Simulation summary

B1 C3 Ti3 in P4/mmm, #123; BLYP; E_form -0.8 eV/atom
Ra1 Se3 Sr2 in P-3m1, #164; DFT (r2SCAN); E_form -2.3 eV/atom
NaLiNb2Se4 in P-3m1; DFT (r2SCAN); E_form -1.2 eV/atom
FeIr5 in Cmmm; DFT (r2SCAN); E_form -0.1 eV/atom
hauerite (MnS2) in Pa-3; DFT (r2SCAN); E_form -0.7 eV/atom; vs experimental value: formation enthalpy -223.9 kJ/mol (298 K)
CrMn2Pd in Fm-3m; DFT (r2SCAN); E_form -0.2 eV/atom
Ba1 In1 La1 in P4/nmm, #129; DFT (r2SCAN); E_form -0.4 eV/atom
Ru1 Ti3 in Immm, #71; PET-OMat-S (machine-learned potential); E_form -0.4 eV/atom
Ag1 Hf1 Pd1 in P4/nmm, #129; SevenNet-l3i5 (machine-learned potential); E_form -0.4 eV/atom
K2ZrPoO6 in Fm-3m; hybrid DFT (HSE06); E_form -1.9 eV/atom
Ir1 P1 Si1 in Pmn21, #31; DFT (r2SCAN); E_form -0.6 eV/atom
Zr2CoAs2 in P63/mmc; DFT (r2SCAN); E_form -1.0 eV/atom
In4 S1 Se1 Sn2 in I-4, #82; hybrid DFT (HSE06); E_form -0.3 eV/atom
Pt2 S6 Zr1 in C2/m, #12; vdW-DF-cx (remark: doubtful: it includes the strain energy of another functional's geometry); E_form -0.9 eV/atom
N6 Ta3 Y1 in P63/m, #176; DFT (r2SCAN); E_form -1.4 eV/atom
Ag2 Cu1 Pb1 Te4 in I-42m, #121; SevenNet-l3i5 (machine-learned potential); E_form -0.1 eV/atom